Computed values

In5Ta5O4(CN2)F20 (P4/nmm); DFT-HSE06; net magnetic moment per formula unit 0.00 μB
BeHBO₃ (Cc, no. 9); DFT-r2SCAN; magnetic moment per formula unit 0.00 μB
PtSnO₄ (P2/m, no. 10); DFT-r2SCAN; total magnetic moment 0.00 μB per formula unit
Pd6In2BH (Fm-3m); DFT-r2SCAN; magnetic moment per formula unit 0.00 μB
AgInTe2 (I-42d); HSE06+D3; net moment 0.00 μB/formula unit
LaPd₁₂ (I4/mmm, no. 139); DFT-r2SCAN; magnetic moment per formula unit 0.00 μB
NiSb₃O₆ (P1̄, no. 2); r²SCAN+U+rVV10 (remark: the magnetic order is undecided); net moment per formula unit 1.0 μB
Mg₂Cu₄ZnPb (P6₃/mmc, no. 194); DFT-r2SCAN; total magnetic moment 0.00 μB per formula unit
Zn24NbV15O64 (Cm); DFT-r2SCAN; net moment 0.00 μB per formula unit
Mo3PbO8 (Immm); DFT-r2SCAN (remark: another spin order may be lower); total spin moment 4.00 μB per formula unit
GaPO₃ClF (P3, no. 143); r²SCAN+rVV10; magnetic moment 0.00 μB/formula unit
NbVO3(OH) (P21); r²SCAN+rVV10; net moment per formula unit 0.00 μB
Ti₂AuGa (P4/mmm, no. 123); DFT-r2SCAN (remark: the magnetic order is undecided); total spin moment 0.00 μB/formula unit
EuPbS2 (R-3m); DFT-PBEsol (remark: another spin order may be lower); total magnetic moment per formula unit 7.00 μB
DyCo₃B₂ (P6/mmm, no. 191); DFT-HSE06 (remark: other calculations of this phase find no net moment); total magnetic moment per formula unit 6.2 μB
NiZrN2 (Pnma); DFT-r2SCAN; net magnetic moment 0.00 μB per formula unit
tetragonal YNbO4 (I41/a); r²SCAN+rVV10; total spin moment 0.00 μB/formula unit
PbNi₈Co₃(PO₄)₈ (P1, no. 1); r²SCAN+U (remark: the magnetic order is undecided); net moment per formula unit 5.00 μB
LiTi₃Te₆ (P3̄1m, no. 162); DFT (LDA); magnetic moment 0.00 μB/formula unit
BCN (P-3m1); DFT-r2SCAN; total spin moment 0.00 μB/formula unit
RbNa(N₃)₂ (Pnma, no. 62); r²SCAN+rVV10; magnetic moment 0.00 μB/formula unit
Ni(OH)₃ (C2, no. 5); r²SCAN+U+rVV10; total magnetic moment 0.00 μB per formula unit
LaHfTa2N5 (Cmcm); DFT-PBE; total spin moment 0.00 μB per formula unit
Zn₃WN₄ (P4̄3m, no. 215); DFT-HSE06; net moment 0.00 μB/formula unit